| Crystal | Symmetry | Functional | Cell volume V (Z = 1) [Å³] |
|---|---|---|---|
| CdSc<sub>2</sub>O<sub>4</sub> | No. 111 | HSE06 | 115.8 |